DFT results

tetragonal intermetallic TaRhAuZn in P4mm / DFT-r2SCAN / n(Ta 5d) per atom summed over filled states: 4.0 / DOS-weighted average of E − EF over occupied Ta 5d states: -2.61 eV / n(Rh 4d) per atom summed over filled states: 8.4 / DOS-weighted average of E − EF over occupied Rh 4d states: -2.93 eV / n(Au 5d) per atom summed over filled states: 9.6 / DOS-weighted average of E − EF over occupied Au 5d states: -5.36 eV
tetragonal intermetallic Y5Ag4In in P4/mmm / DFT-r2SCAN / hyperbolic bandwidth: 0.00 eV / mean ε2 over 800–2500 nm (interband only, no Drude term): 27
tetragonal mercury beryllium telluride HgBeTe2 in I-42d, phosphorus substitutional on tellurium / a hydrogen-like model (on r²SCAN+rVV10's band mass) (remark: a hydrogen-like estimate) / acceptor level above the VBM: 0.02 eV / depth of the defect's deepest level from the nearer band edge: 0.02 eV
tetragonal barium silver bromide BaAg4Br6 in I-42m / r²SCAN+rVV10 shifted to the HSE06 gap / long-wavelength refractive index: 1.97 / electronic contribution to the dielectric constant: 3.88 / refractive index at a wavelength of 589 nm: 2.03 / long-wavelength refractive-index anisotropy: 0.068 / birefringence (λ = 589 nm): 0.076 / Vd: 20
monoclinic intermetallic TiAu4Ag in C2/m / SevenNet-0 (machine-learned potential) / lowest zone-center optical phonon frequency (negative if imaginary): 21.02 cm⁻¹
BaMgRhSi in P4/nmm / DFT-r2SCAN / absolute value of the nuclear quadrupole coupling constant of magnesium: 2.18 MHz / highest-frequency Mg NQR line: 0.653 MHz / EFG tensor eigenvalue Vzz for Rh: 1.97 ×10²¹ V/m² / Rh quadrupolar asymmetry parameter ηQ: 0.00 / EFG tensor eigenvalue Vzz for Si: -0.50 ×10²¹ V/m² / Si quadrupolar asymmetry parameter ηQ: 0.00
Pb2YAlS5 in Cmc21 / DFT-r2SCAN / occupied S 3p band center relative to the valence band maximum: -2.15 eV
Rb2KRhF6 in Fm-3m / DFT-r2SCAN / convex hull distance ΔE_hull: 0.0 meV/atom / E_coh: 3.94 eV atom⁻¹ / mass density: 4.02 g/cm3; vs observed: density 4.01 g/cm³ (elpasolite, powder)
rhombohedral rubidium yttrium plutonium telluride Rb3Y3PuTe8 in R-3m / r²SCAN+rVV10 / magnitude of ms(Pu) with SOC: 4.38 μ_B
triclinic ZnInGaTeSe3 in P1 / r²SCAN+rVV10 and r²SCAN (remark: signs depend on the cell's orientation) / piezoelectric matrix element d31 (strain-charge form): 2.1 pC/N / piezoelectric matrix element d32 (strain-charge form): -1.5 pC/N / piezoelectric matrix element d33 (strain-charge form): -0.3 pC/N / piezoelectric matrix element d34 (strain-charge form): 0.7 pC/N / piezoelectric matrix element d35 (strain-charge form): 1.4 pC/N / piezoelectric matrix element d36 (strain-charge form): -6.6 pC/N
LiSr3AlAs2Se2 in P2/m, (10-1) surface / r²SCAN+rVV10 / surface energy per unit area: 0.7 J/m^2
monoclinic K4Cu4OCl10 in C2/c / r²SCAN+U / E_f: -1.4 eV atom⁻¹